First-principles data

Compound & Space group & System & Method & Remark & Result \\
\hline
VFeRuAl & F-43m, #216 & at a temperature of 600 K & r²SCAN & - & lattice component of thermal conductivity (κ$_l$) 20 W/(m·K); isotope-pure lattice thermal conductivity (LTC) 21 W/(m·K); κ$_L$ at 100 nm grain size 14 W/(m·K); lattice thermal diffusivity (D$_{lat}$) 6.2 mm²/s; isochoric volumetric heat capacity 3.23 MJ/(m³ K); heat-capacity-weighted anharmonic phonon linewidth as a percentage of frequency 0.63 \\
SrSnSi3O9 & P-6c2 & at 300 K & r²SCAN & - & lattice component of thermal conductivity (κ$_l$) 3.7 W/(m·K); isotope-pure lattice thermal conductivity (LTC) 3.8 W/(m·K); κ$_L$ at 100 nm grain size 2.6 W/(m·K); lattice thermal diffusivity (D$_{lat}$) 1.8 mm²/s; isochoric volumetric heat capacity 2.03 MJ/(m³ K); heat-capacity-weighted anharmonic phonon linewidth as a percentage of frequency 1.6 \\
Ga2Te3 & Cc & at 600 K & r2SCAN+rVV10 & - & lattice thermal conductivity (κ$_l$) along [100] 1.6 W/(m·K); κ$_L$,b 1.2 W/(m·K); κ$_{lat}$ (c axis) 1.7 W/(m·K) \\
Be2Sn2AsP3 & C2 & at 300 K & r²SCAN & - & lattice thermal conductivity (κ$_l$) along [100] 27 W/(m·K); κ$_L$,b 27 W/(m·K); κ$_{lat}$ (c axis) 29 W/(m·K) \\
tetradymite (Bi$_2$Te$_2$S) & R-3m, #166 & at a temperature of 300 K & r2SCAN+rVV10 & - & lattice thermal conductivity (κ$_l$) along [100] 2.7 W/(m·K); κ$_L$,b 2.7 W/(m·K); κ$_{lat}$ (c axis) 0.77 W/(m·K) \\
Sr$_2$Mn$_2$O$_4$Se & Pnma, #62 & at a temperature of 300 K & r²SCAN & - & lattice component of thermal conductivity (κ$_l$) 3.1 W/(m·K); isotope-pure lattice thermal conductivity (LTC) 3.2 W/(m·K); κ$_L$ at 100 nm grain size 2.3 W/(m·K); lattice thermal diffusivity (D$_{lat}$) 1.6 mm²/s; isochoric volumetric heat capacity 2.00 MJ/(m³ K); heat-capacity-weighted anharmonic phonon linewidth as a percentage of frequency 1.6 \\
HgCdTe$_2$ & Pnma, #62 & at a temperature of 300 K & r2SCAN+rVV10 & - & lattice component of thermal conductivity (κ$_l$) 0.36 W/(m·K); isotope-pure lattice thermal conductivity (LTC) 0.36 W/(m·K); κ$_L$ at 100 nm grain size 0.33 W/(m·K); lattice thermal diffusivity (D$_{lat}$) 0.35 mm²/s; isochoric volumetric heat capacity 1.01 MJ/(m³ K); heat-capacity-weighted anharmonic phonon linewidth as a percentage of frequency 7.7 \\
CsRbVS$_3$ & C2/m, #12 & at a temperature of 300 K & r2SCAN+rVV10 & - & lattice component of thermal conductivity (κ$_l$) 0.85 W/(m·K); isotope-pure lattice thermal conductivity (LTC) 0.85 W/(m·K); κ$_L$ at 100 nm grain size 0.70 W/(m·K); lattice thermal diffusivity (D$_{lat}$) 0.69 mm²/s; isochoric volumetric heat capacity 1.22 MJ/(m³ K); heat-capacity-weighted anharmonic phonon linewidth as a percentage of frequency 5.0 \\
La$_3$GaO$_6$ & Cmc2$_1$, #36 & at a temperature of 300 K & r²SCAN & - & lattice component of thermal conductivity (κ$_l$) 3.2 W/(m·K); isotope-pure lattice thermal conductivity (LTC) 3.2 W/(m·K); κ$_L$ at 100 nm grain size 2.2 W/(m·K); lattice thermal diffusivity (D$_{lat}$) 1.5 mm²/s; isochoric volumetric heat capacity 2.18 MJ/(m³ K); heat-capacity-weighted anharmonic phonon linewidth as a percentage of frequency 2.6 \\
Cu2ZnO4 & R3m & at 300 K & r²SCAN & - & lattice thermal conductivity (κ$_l$) along [100] 18 W/(m·K); κ$_L$,b 18 W/(m·K); κ$_{lat}$ (c axis) 16 W/(m·K) \\
Rb$_2$Sn(IO$_3$)$_6$ & R-3, #148 & at a temperature of 600 K & r²SCAN & - & lattice thermal conductivity (κ$_l$) along [100] 0.86 W/(m·K); κ$_L$,b 0.86 W/(m·K); κ$_{lat}$ (c axis) 0.89 W/(m·K) \\
BaMg$_2$Bi$_2$ & P-3m1, #164 & at a temperature of 600 K & r2SCAN+rVV10 & - & lattice thermal conductivity (κ$_l$) along [100] 3.1 W/(m·K); κ$_L$,b 3.1 W/(m·K); κ$_{lat}$ (c axis) 2.9 W/(m·K) \\
Sc$_2$Se$_2$S & C2/m, #12 & at a temperature of 600 K & r²SCAN & - & lattice thermal conductivity (κ$_l$) along [100] 2.3 W/(m·K); κ$_L$,b 2.3 W/(m·K); κ$_{lat}$ (c axis) 2.0 W/(m·K) \\
Cu2Al2TeSe3 & C2 & at 600 K & r²SCAN & - & lattice thermal conductivity (κ$_l$) along [100] 2.7 W/(m·K); κ$_L$,b 2.5 W/(m·K); κ$_{lat}$ (c axis) 2.6 W/(m·K) \\
Ac$_2$O$_3$ & P-3m1, #164 & at a temperature of 300 K & r²SCAN & - & lattice component of thermal conductivity (κ$_l$) 3.8 W/(m·K); isotope-pure lattice thermal conductivity (LTC) 3.8 W/(m·K); κ$_L$ at 100 nm grain size 2.9 W/(m·K); lattice thermal diffusivity (D$_{lat}$) 1.9 mm²/s; isochoric volumetric heat capacity 1.99 MJ/(m³ K); heat-capacity-weighted anharmonic phonon linewidth as a percentage of frequency 3.3 \\
MnB & Cmcm, #63 & at a temperature of 600 K & r²SCAN & metallic, and in good metals electrons carry most of the heat; by PBEsol, their part is 39 W/(m K) at 300 K; the lattice part leaves out scattering by electrons, so may be too high & lattice component of thermal conductivity (κ$_l$) 32 W/(m·K); isotope-pure lattice thermal conductivity (LTC) 33 W/(m·K); κ$_L$ at 100 nm grain size 21 W/(m·K); lattice thermal diffusivity (D$_{lat}$) 7.2 mm²/s; isochoric volumetric heat capacity 4.49 MJ/(m³ K); heat-capacity-weighted anharmonic phonon linewidth as a percentage of frequency 1.3 \\
CaZn(CO3)2 & R-3 & at 300 K & r²SCAN & - & lattice thermal conductivity (κ$_l$) along [100] 4.5 W/(m·K); κ$_L$,b 4.5 W/(m·K); κ$_{lat}$ (c axis) 3.9 W/(m·K) \\
α-Dy$_2$S$_3$ & - & at a temperature of 300 K & r²SCAN & - & lattice thermal conductivity (κ$_l$) along [100] 2.9 W/(m·K); κ$_L$,b 4.5 W/(m·K); κ$_{lat}$ (c axis) 3.0 W/(m·K) \\
ZnBe$_3$Te$_4$ & P-43m, #215 & at a temperature of 300 K & r²SCAN & - & lattice component of thermal conductivity (κ$_l$) 24 W/(m·K); isotope-pure lattice thermal conductivity (LTC) 28 W/(m·K); κ$_L$ at 100 nm grain size 9.9 W/(m·K); lattice thermal diffusivity (D$_{lat}$) 16 mm²/s; isochoric volumetric heat capacity 1.50 MJ/(m³ K); heat-capacity-weighted anharmonic phonon linewidth as a percentage of frequency 0.46 \\
Ba2CaTe3 & P-3m1 & at 600 K & r2SCAN+rVV10 & - & lattice thermal conductivity (κ$_l$) along [100] 1.8 W/(m·K); κ$_L$,b 1.8 W/(m·K); κ$_{lat}$ (c axis) 2.0 W/(m·K) \\
Sc$_2$TeS$_2$ & Immm, #71 & at a temperature of 600 K & r2SCAN+rVV10 & - & lattice thermal conductivity (κ$_l$) along [100] 3.1 W/(m·K); κ$_L$,b 3.6 W/(m·K); κ$_{lat}$ (c axis) 2.0 W/(m·K) \\
Mg$_2$ZrO$_4$ & C2/m, #12 & at a temperature of 600 K & r²SCAN & - & lattice component of thermal conductivity (κ$_l$) 6.1 W/(m·K); isotope-pure lattice thermal conductivity (LTC) 6.1 W/(m·K); κ$_L$ at 100 nm grain size 4.2 W/(m·K); lattice thermal diffusivity (D$_{lat}$) 2.0 mm²/s; isochoric volumetric heat capacity 2.96 MJ/(m³ K); heat-capacity-weighted anharmonic phonon linewidth as a percentage of frequency 5.0 \\
CaRu2O6 & P-31m & at 300 K & r²SCAN & - & lattice component of thermal conductivity (κ$_l$) 8.6 W/(m·K); isotope-pure lattice thermal conductivity (LTC) 8.7 W/(m·K); κ$_L$ at 100 nm grain size 6.1 W/(m·K); lattice thermal diffusivity (D$_{lat}$) 3.5 mm²/s; isochoric volumetric heat capacity 2.48 MJ/(m³ K); heat-capacity-weighted anharmonic phonon linewidth as a percentage of frequency 1.2 \\
ZnBeS$_2$ & I-42d, #122 & at a temperature of 600 K & r²SCAN & - & lattice thermal conductivity (κ$_l$) along [100] 9.0 W/(m·K); κ$_L$,b 9.0 W/(m·K); κ$_{lat}$ (c axis) 8.9 W/(m·K) \\